cubic ZrC
functional: WC
conventional cell volume (Z = 4): 102.6 Å³

Al3B5N8 in P3m1
functional: PBE+D3(BJ)
conventional cell volume: 161.2 Å³
number of formula units Z: 1